With PBEsol+DMFT, we obtain for Ti3Cd2 (R-3m) a linear specific heat coefficient γ of 40.575 mJ/(mol K²).
Calculations on GaNi2SSe2 (#9) with DFT (r2SCAN) yield a C_v(50 K) of 42.0 J/(mol K), a C_v(100 K) of 88.2 J/(mol K), a C_v(200 K) of 126.6 J/(mol K), a C_v(298 K) of 138.6 J/(mol K), a C_v(600 K) of 146.4 J/(mol K) and a C_v(1000 K) of 148.8 J/(mol K).
Calculations on defect chalcopyrite zinc gallium telluride (ZnGa2Te4) with r2SCAN+rVV10 yield a phonon contribution to the entropy (T = 50 K) of 49.0 J/(mol K), a phonon contribution to the entropy (T = 100 K) of 120.4 J/(mol K), a phonon contribution to the entropy (T = 200 K) of 221.9 J/(mol K), a phonon contribution to the entropy (T = 298 K) of 287.7 J/(mol K), a phonon contribution to the entropy (T = 600 K) of 407.4 J/(mol K) and a phonon contribution to the entropy (T = 1000 K) of 496.3 J/(mol K).
With PBEsol+DMFT, we obtain for RuTa (#129) a linear specific heat coefficient γ of 4.656 mJ/(mol K²).
Calculations on Ca4IrPd (C2/c) with DFT (r2SCAN) yield a ΔE_hull of 5 meV atom⁻¹, an atomisation energy per atom of 3.72 eV/atom, a total density of states (TDOS) at E_F of 0.40 per eV per atom, a γ_band of 5.64 mJ/(mol K²), a density of 4.66 g/cm^3 and a spin-orbit-corrected formation energy per atom of -0.441 eV/atom.
Calculations on BiLa3Rh8 (#160) with DFT (r2SCAN) yield a ΔE_hull of 51 meV atom⁻¹, an atomisation energy per atom of 5.34 eV/atom, a total density of states (TDOS) at E_F of 0.55 per eV per atom, a γ_band of 15.6 mJ/(mol K²), a density of 10.81 g/cm^3 and a spin-orbit-corrected formation energy per atom of -0.528 eV/atom.
With PBEsol+DMFT, we obtain for Fe2Mn (#12) a linear specific heat coefficient γ of 25.362 mJ/(mol K²).
With DFT (r2SCAN), we obtain for Ca2RhZn3 (#194) a ΔE_hull of 0.0 meV atom⁻¹, an atomisation energy per atom of 2.78 eV/atom, a total density of states (TDOS) at E_F of 0.56 per eV per atom, a γ_band of 7.86 mJ/(mol K²) and a density of 5.62 g/cm^3.
With DFT (r2SCAN), we obtain for Ga2Ni4ScTi (#187) a ΔE_hull of 36 meV atom⁻¹, an atomisation energy per atom of 4.67 eV/atom, a total density of states (TDOS) at E_F of 0.73 per eV per atom, a γ_band of 13.68 mJ/(mol K²) and a density of 7.11 g/cm^3.
Calculations on GaHfPtRu (#119) with DFT (r2SCAN) yield a ΔE_hull of 41 meV atom⁻¹, an atomisation energy per atom of 6.12 eV/atom, a total density of states (TDOS) at E_F of 0.22 per eV per atom, a γ_band of 2.12 mJ/(mol K²), a density of 14.42 g/cm^3 and a spin-orbit-corrected formation energy per atom of -0.821 eV/atom.
With DFT (r2SCAN), we obtain for As4Cu3La2Pd (#115) a ΔE_hull of 35 meV atom⁻¹, an atomisation energy per atom of 4.33 eV/atom, a total density of states (TDOS) at E_F of 0.28 per eV per atom, a γ_band of 6.6 mJ/(mol K²) and a density of 7.77 g/cm^3.
With DFT (r2SCAN), we obtain for AsS4Sc5 (#71) a ΔE_hull of 13 meV atom⁻¹, an atomisation energy per atom of 5.49 eV/atom, a total density of states (TDOS) at E_F of 0.48 per eV per atom, a γ_band of 11.3 mJ/(mol K²) and a density of 3.89 g/cm^3.
Calculations on Ag2LaZn (#225) with DFT (r2SCAN) yield a ΔE_hull of 146 meV atom⁻¹, an atomisation energy per atom of 2.95 eV/atom, a total density of states (TDOS) at E_F of 1.11 per eV per atom, a γ_band of 10.44 mJ/(mol K²) and a density of 7.90 g/cm^3.
With r2SCAN+rVV10, we obtain for phosphorus heptabromide (PBr7) (#62) a C_v(50 K) of 106.4 J/(mol K), a C_v(100 K) of 148.8 J/(mol K), a C_v(200 K) of 176.8 J/(mol K), a C_v(298 K) of 187.2 J/(mol K), a C_v(600 K) of 196.0 J/(mol K) and a C_v(1000 K) of 198.4 J/(mol K).
Calculations on Ga2Pd2Y (#129) with DFT (r2SCAN) yield a ΔE_hull of 19 meV atom⁻¹, an atomisation energy per atom of 4.44 eV/atom, a total density of states (TDOS) at E_F of 0.62 per eV per atom, a γ_band of 7.30 mJ/(mol K²) and a density of 7.99 g/cm^3.
Calculations on S4Te4VW3 (#156) with PBEsol+DMFT yield a linear specific heat coefficient γ of 20.50 mJ/(mol K²).